{"compound": "YRh3Bi2", "space_group": "P6/mmm", "method": "rev-vdW-DF2", "density [g/cm^3]": 10.34, "E_hull (compound itself excluded from the hull) [meV per atom]": 201, "D(E_F) [per eV per atom]": 0.72}
{"compound": "monoclinic Zn3GeO5", "space_group": "P21/c, no. 14", "method": "DFT (r2SCAN)", "density [g/cm^3]": 5.35, "E_hull (compound itself excluded from the hull) [meV per atom]": 33, "E_coh per atom [eV per atom]": 4.19}
{"compound": "hexagonal PdAg3 intermetallic", "space_group": "P63/mmc, no. 194", "method": "DFT (r2SCAN)", "a-axis length [Å]": 5.724, "cell parameter along the c axis [Å]": 4.686, "density [g/cm^3]": 10.74, "average distance from each atom to its closest neighbor [Å]": 2.845}
{"compound": "trigonal Pt4TaS6Se4", "space_group": "P3m1, no. 156", "method": "BEEF-vdW", "remark": "doubtful: it includes the strain energy of another functional's geometry", "formation energy from the elements [eV per atom]": -0.43}
{"compound": "Cu2CrTe4", "space_group": "I-42m", "method": "r2SCAN+rVV10", "average phonon frequency of the Cu atoms [cm-1]": 150, "average phonon frequency of the Cr atoms [cm-1]": 232, "average phonon frequency of the Te atoms [cm-1]": 96}
{"compound": "orthorhombic CdAsP", "space_group": "Pna21, no. 33", "method": "DD-r2SCANH with spin-orbit coupling", "offset of the lowest direct gap above the band gap computed with DD-r²SCANH [eV]": 0.12}
{"compound": "tetragonal cesium copper mercury bromide Cs2CuHgBr6", "space_group": "I4/mmm, no. 139", "method": "r2SCAN+U+rVV10", "Cu–Br nearest-neighbor distance [Å]": 2.43, "Hg–Br nearest-neighbor distance [Å]": 2.50, "Cs–Br nearest-neighbor distance [Å]": 3.86}
{"compound": "rhombohedral Nb2GaAl3 intermetallic", "space_group": "R-3m, no. 166", "system": "pressurized to 9 GPa", "method": "MACE-MPA-0 (machine-learned potential)", "lowest optical-branch frequency at the BZ center (negative for an imaginary mode) [cm-1]": 72.57}
{"compound": "scheelite-type strontium molybdate(VI)", "space_group": "I41/a, no. 88", "system": "Sr_i, in the growth limit that most favours this defect", "method": "r2SCAN with HSE06 band edges", "remark": "further charges may be stable", "energy of defect formation with the Fermi level at the gap centre [eV]": 1.76}
{"compound": "orthorhombic Ni4Cu3In intermetallic", "space_group": "Pmma, no. 51", "method": "DFT (r2SCAN)", "formation energy from the elements [eV per atom]": 0.03}
{"compound": "tetragonal copper iridium oxide CuIr2O6", "space_group": "P42/mnm, no. 136", "system": "193Ir Mössbauer parameters", "method": "DFT (r2SCAN)", "isomer shift at Ir nuclei with respect to a metallic Ir absorber [mm/s]": -0.18}
{"compound": "LiIn2S3I", "space_group": "Cm", "method": "DFT (PBEsol)", "conduction-band effective mass [m₀]": 0.24}